Task: estimate the r2SCAN+rVV10 result for Zn3BeTe4 [P-43m].
Answer: mean phonon frequency ⟨ω⟩ for Zn atoms 144 cm⁻¹, mean phonon frequency ⟨ω⟩ for Be atoms 403 cm⁻¹ and mean phonon frequency ⟨ω⟩ for Te atoms 118 cm⁻¹

Task: estimate the r2SCAN result for Ni12CuGe3 [P4/mmm].
Answer: 3d orbital population per Ni atom (occupied states) 8.9, centre of gravity of the occupied Ni 3d states with respect to the Fermi energy -2.03 eV, 3d orbital population per Cu atom (occupied states) 9.7, centre of gravity of the occupied Cu 3d states with respect to the Fermi energy -2.93 eV, 4s orbital population per Ge atom (occupied states) 1.5 and centre of gravity of the occupied Ge 4s states with respect to the Fermi energy -9.85 eV

Q: What does r2SCAN give for LiEuB3S6 [Cc]?
A: The electron density-of-states effective mass is 4.3 m_0, the N_C (300 K) is 2.2e+20 per cm³, the energy offset of the next same-spin conduction band is 0.04 eV, the energy of the opposite-spin conduction band minimum above the CBM is 0.09 eV, the effective hole mass for density of states calculations is 32 m_0 and the effective valence band density of states (300 K) is 4.6e+21 per cm³.

Task: estimate the r2SCAN+rVV10 result for the Cs2AuN3(112) surface [P4/mbm].
Answer: surface ionization potential (IP) 4.48 eV

Task: estimate the r2SCAN+U result for Ca4Al3CrSiBO14 [P1].
Answer: ΔH_f -3.18 eV/atom

Task: estimate the BEEF-vdW result for BaScPt2Zn [I-4m2].
Answer: mean atomic volume 23.2 Å³/atom

Task: estimate the r2SCAN with HSE06 band edges result for an O-site vacancy in Sr2HfO4 [I4_1/acd] (defect on 16d at 0, 0.25, 0.29, under the growth conditions where it forms most easily) (remark: further charges may be stable; The perfect crystal gains by a distortion that a defect or a carrier set off in another calculation, so it is probably unstable at 0 K, and these numbers are for the undistorted form).
Answer: formation energy for E_F in the middle of the band gap -1.28 eV

Q: What does r2SCAN+rVV10 with HSE06 band edges give for I4/mmm Ba3In2O6(001) on Fm-3m LaP(100)?
A: The valence band offset E_v(Ba3In2O6) − E_v(LaP) is -2.05 eV and the conduction band offset E_c(Ba3In2O6) − E_c(LaP) is -0.01 eV.

Q: What does r2SCAN give for Ti6AuIn [Pm-3]?
A: The partial DOS of Ti 3d states at E_F per eV and Ti atom is 1.07, the partial DOS of Au 5d states at E_F per eV and Au atom is 0.088, the partial DOS of In 5s states at E_F per eV and In atom is 0.019 and the partial DOS of In 5p states at E_F per eV and In atom is 0.21.

Q: What does r2SCAN give for Mg5AgZn2 [I4/mcm]?
A: The 4d orbital population per Ag atom (occupied states) is 9.9, the centre of gravity of the occupied Ag 4d states with respect to the Fermi energy is -5.39 eV, the 3d orbital population per Zn atom (occupied states) is 10 and the centre of gravity of the occupied Zn 3d states with respect to the Fermi energy is -7.75 eV.

Q: What does DD-RSH-CAM give for a H interstitial defect in H-LaBO3 [P2_1/m]?
A: The E(+/−) - E_VBM is 4.74 eV and the E_CBM - E(+/−) is 3.38 eV.

Q: What does r2SCAN give for FePtPd3Ir3 [Pmm2] (magnetic ordering: UUD)?
A: The magnetic moment is 0.18 μB per atom.

Q: What does SOGGA give for TiTaWAl [F-43m]?
A: The lowest q = 0 optical phonon frequency ν_opt (minus sign if imaginary) is 152.4 cm⁻¹.

Q: What does r2SCAN give for Sc(SeO3)(OH) [P-1]?
A: The 3d orbital population per Sc atom (occupied states) is 1.1, the VBM-referenced center of mass of the occupied Sc 3d partial DOS is -2.93 eV, the 1s orbital population per H atom (occupied states) is 0.3, the VBM-referenced center of mass of the occupied H 1s partial DOS is -5.32 eV, the 4p orbital population per Se atom (occupied states) is 2.1 and the VBM-referenced center of mass of the occupied Se 4p partial DOS is -4.62 eV.

Q: What does r2SCAN give for MoO3 [P-1]?
A: The magnetic moment is 0.00 μB per atom.

Task: estimate the r2SCAN result for Ti3Pd2Al [Cmmm].
Answer: intraband plasma frequency 4.49 eV, Fermi-surface rms average of v_F 4.03 ×10⁵ m/s, ρλ 10.2 ×10⁻¹⁶ Ω m², min. plasma freq. 3.85 eV, max. plasma freq. 5.04 eV and product of resistivity and electron mean free path along the most favourable axis 7.74 ×10⁻¹⁶ Ω m²